DFT results

Task: estimate the PBEsol+DMFT result for hexagonal CaRh3InGe in P-6m2.
Answer: γel 8.400 mJ/(mol K²)

Q: What does DFT-r2SCAN give for tetragonal MgBeSn2As4 in I-4?
A: The lowest ω_opt(Γ) (< 0 if imaginary) is 74.06 1/cm, the isotropically averaged linear thermal expansion coefficient (TEC) at 300 K is 5.382 10⁻⁶/K, the Grüneisen γ(300 K) is 0.645, the constant-pressure heat capacity (Cp) at 300 K is 181.44 J/(mol K) and the S at 298.15 K is 252.80 J/(mol K).

Task: estimate the r2SCAN+rVV10 result for double perovskite Cs2NaErCl6.
Answer: vibrational entropy at 50 K 89 J/(mol K), vibrational entropy at 100 K 197 J/(mol K), vibrational entropy at 200 K 343 J/(mol K), vibrational entropy at 298 K 437 J/(mol K), vibrational entropy at 600 K 607 J/(mol K) and vibrational entropy at 1000 K 734 J/(mol K)

Q: What does r2SCAN+rVV10 give for trigonal Gd2SbI2 in P-3m1?
A: The ΔE_hull is 0.0 meV/atom, the E_coh is 4.34 eV per atom, the density of states at the Fermi level is 0.35 per eV per atom, the band-structure Sommerfeld coefficient γ_band is 4.10 mJ/(mol K²), the theoretical density is 6.52 g cm⁻³ and the formation energy with SOC is -1.472 eV per atom.

Q: What does DFT-r2SCAN give for triclinic Ag3AlF8 in P1?
A: The ΔE_hull is 73 meV/atom, the E_coh is 3.69 eV per atom, the density of states at the Fermi level is 0.07 per eV per atom, the band-structure Sommerfeld coefficient γ_band is 1.9 mJ/(mol K²) and the theoretical density is 4.41 g cm⁻³.

Q: What does DFT-r2SCAN give for Sc4AlN3 in P63/mmc?
A: The ΔE_hull is 38 meV/atom, the E_coh is 5.99 eV per atom, the density of states at the Fermi level is 0.25 per eV per atom, the band-structure Sommerfeld coefficient γ_band is 4.80 mJ/(mol K²) and the theoretical density is 3.76 g cm⁻³.

Q: What does r2SCAN+U give for tetragonal BaSr2Fe2O6 in I4/mmm?
A: The vibrational entropy at 50 K is 19 J/(mol K), the vibrational entropy at 100 K is 74 J/(mol K), the vibrational entropy at 200 K is 183 J/(mol K), the vibrational entropy at 298 K is 268 J/(mol K), the vibrational entropy at 600 K is 442 J/(mol K) and the vibrational entropy at 1000 K is 579 J/(mol K).

Q: What does DFT-r2SCAN give for ScRuIrIn in Pmmm?
A: The ΔE_hull is 77 meV/atom, the E_coh is 5.53 eV per atom, the density of states at the Fermi level is 0.43 per eV per atom, the band-structure Sommerfeld coefficient γ_band is 4.08 mJ/(mol K²), the theoretical density is 11.46 g cm⁻³ and the formation energy with SOC is -0.554 eV per atom.